Calculated properties

When Na6AgBr8 in No. 225 is calculated with r²SCAN+rVV10, the site-projected magnetic moment of Ag is 0.29 μ_B.
We ran r2SCAN meta-GGA on Sc3GaAl2 in No. 123 and found that its elastic stiffness constant C11 is 99.2 GPa, its elastic stiffness constant C12 is 74.0 GPa, its elastic stiffness constant C13 is 74.1 GPa, its elastic stiffness constant C33 is 96.4 GPa, its elastic stiffness constant C44 is 91.5 GPa and its elastic stiffness constant C66 is 91.5 GPa.
We ran r2SCAN meta-GGA on L12 CrNi3 and found that its mass density is 8.62 g/cc.
When Mn5Al in No. 65 is calculated with r2SCAN meta-GGA, the K0 is 74 GPa.
When Rb2MnPo2S6 in P63/mcm is calculated with r²SCAN+rVV10, the computed smallest direct band-gap energy Eg,dir is 1.14 eV and the computed Eg (with SOC) is 0.57 eV.
When RbNpAu2Sb2 in P-3m1 is calculated with r²SCAN+rVV10, the magnetization M is 0.7 μB per atom.
When Ga3AlP3Sb in R3m is calculated with HSE06 hybrid DFT, the V/N is 22 Å³ per atom.
We ran DFT (PBEsol) on Y17Zr20N40 in No. 160 and found that its enthalpy of formation is -1.8 eV/atom.